Computed values

tetragonal AgPdPtF₆ (P4₂nm) / r2SCAN meta-GGA / magnitude of the Pd spin magnetic moment with spin-orbit coupling: 0.90 μ_B / total spin moment M_spin with spin–orbit coupling (SOC): 0.99 μB per formula unit